First-principles data

Task: estimate the PBE+D3(BJ) result for inverse perovskite Ba<sub>3</sub>PbO (space group Pm-3m, #221).
Answer: volume of the conventional unit cell (5 atoms) 169.1 Å³

Q: What does r²SCAN give for Hf5Ti2N8 (space group Cmcm)?
A: The volume of the conventional unit cell is 673.8 Å³ and the number of formula units Z is 4.

Q: What does EAM (force field) give for MgAl (space group R-3m, #166)?
A: The volume of the conventional unit cell (hexagonal axes, Z = 3) is 114.7 Å³.

Q: What does GGA-PBEsol give for wurtzite GaSb (space group P63mc)?
A: The volume of the conventional unit cell (Z = 2) is 114.1 Å³ and the volume per atom is 28.52 Å³.

Task: estimate the r²SCAN result for CaAg<sub>2</sub>O<sub>4</sub> (space group I4<sub>1</sub>/a, #88).
Answer: volume of the conventional unit cell 354.8 Å³ and number of formula units Z 4

Task: estimate the r²SCAN result for ScFeSi<sub>2</sub> (space group Cmce, #64).
Answer: volume of the conventional unit cell 1351 Å³ and number of formula units Z 24

Q: What does r²SCAN give for ZnGa<sub>2</sub>SiN<sub>4</sub> (space group Cmc2<sub>1</sub>, #36)?
A: The volume of the conventional unit cell is 345.6 Å³ and the number of formula units Z is 4.

Q: What does r²SCAN give for Ni3Ge2 (space group Pmma)?
A: The volume of the conventional unit cell is 125.1 Å³, the number of formula units Z is 2 and the volume per atom is 12.51 Å³.

Task: estimate the r²SCAN result for BaMg<sub>2</sub>Pd (space group Cmcm, #63).
Answer: volume of the conventional unit cell 438.7 Å³ and number of formula units Z 4

Task: estimate the PBE+U result for Cd<sub>2</sub>CoGeO<sub>5</sub> (space group P2<sub>1</sub>, #4).
Answer: volume of the conventional unit cell 242.5 Å³ and number of atoms in the cell 18

Q: What does PW91 give for B2 RuAl (space group Pm-3m)?
A: The volume of the conventional unit cell (2 atoms) is 27.36 Å³.

Task: estimate the MACE-MPA-0 (machine-learned potential) result for CsRbCl2 (space group P-3m1).
Answer: volume of the conventional unit cell 159.8 Å³ and number of formula units Z 1

Q: What does GGA-PBEsol give for Pt (space group Fm-3m)?
A: The volume of the conventional unit cell (4 atoms) is 60.14 Å³.

Task: estimate the r²SCAN result for Zr4InSiC2 (space group P-6m2).
Answer: volume of the conventional unit cell 138.5 Å³ and number of atoms in the cell 8

Task: estimate the SOGGA11 result for Ca<sub>2</sub>RhPdZn (space group Cm, #8).
Answer: volume of the conventional unit cell 223.0 Å³, number of formula units Z 2 and volume per atom 22.30 Å³

Task: estimate the HISS+SOC result for Cd2Zn2S3Te (space group R3m).
Answer: volume of the conventional unit cell (hexagonal axes) 583.3 Å³, number of formula units Z 3 and volume per atom 24.30 Å³

Task: estimate the r2SCAN+rVV10 result for cubic Rb<sub>2</sub>TeI<sub>6</sub>.
Answer: volume of the conventional unit cell (Z = 4) 1550 Å³

Q: What does r²SCAN give for Cd<sub>5</sub>Hg<sub>3</sub>S<sub>8</sub> (space group P3m1, #156)?
A: The volume of the conventional unit cell is 411.8 Å³ and the number of formula units Z is 1.

Q: What does r²SCAN give for YMgGaSn (space group Pmmm, #47)?
A: The volume of the conventional unit cell (Z = 1) is 89.68 Å³.

Q: What does LDA give for MnCoSi (space group P63/mmc)?
A: The volume of the conventional unit cell (Z = 2) is 63.74 Å³ and the volume per atom is 10.62 Å³.

Task: estimate the r²SCAN result for 2H delafossite CuAlO<sub>2</sub>.
Answer: volume of the conventional unit cell 79.15 Å³, number of atoms in the cell 8 and volume per atom 9.894 Å³

Q: What does GFN1-xTB (tight binding) give for In4SbAs3 (space group P-43m)?
A: The volume of the conventional unit cell is 237.9 Å³, the number of formula units Z is 1 and the volume per atom is 29.73 Å³.

Task: estimate the r²SCAN result for SmVO<sub>4</sub> (space group I4<sub>1</sub>/a, #88).
Answer: volume of the conventional unit cell (Z = 4) 298.1 Å³

Q: What does LAK give for cubic Nb<sub>3</sub>Sn?
A: The volume of the conventional unit cell (Z = 2) is 158.0 Å³ and the volume per atom is 19.75 Å³.

Task: estimate the GGA-PBEsol result for ordered Ga<sub>0.5</sub>Al<sub>0.5</sub>N (space group P3m1, #156).
Answer: volume of the conventional unit cell (4 atoms) 43.72 Å³

Q: What does GGA-PBE give for WAl<sub>3</sub> (space group I4/mmm, #139)?
A: The volume of the conventional unit cell is 121.9 Å³ and the number of formula units Z is 2.

Task: estimate the r²SCAN result for BaPdO<sub>2</sub> (space group Cmcm, #63).
Answer: volume of the conventional unit cell 304.2 Å³, number of formula units Z 4 and volume per atom 19.01 Å³

Q: What does PET-MAD-S 1.6 (machine-learned potential) give for Pb<sub>3</sub>HgS<sub>4</sub> (space group R-3m, #166)?
A: The volume of the conventional unit cell (hexagonal axes) is 606.8 Å³, the number of formula units Z is 3 and the volume per atom is 25.28 Å³.

Task: estimate the PET-OMat-S (machine-learned potential) result for ScPt<sub>5</sub>As (space group P4/mmm, #123).
Answer: volume of the conventional unit cell (Z = 1) 115.9 Å³

Q: What does BLYP give for Mo<sub>2</sub>S<sub>3</sub> (space group P2<sub>1</sub>/m, #11)?
A: The volume of the conventional unit cell (10 atoms) is 180.6 Å³ and the volume per atom is 18.06 Å³.

Q: What does GGA-PBEsol give for ZnGa<sub>2</sub>Al<sub>3</sub> (space group P-3m1, #164)?
A: The volume of the conventional unit cell is 97.32 Å³ and the number of atoms in the cell is 6.

Task: estimate the r2SCAN0 result for Ba2GeO4 (space group I4/mmm).
Answer: volume of the conventional unit cell (Z = 2) 203.7 Å³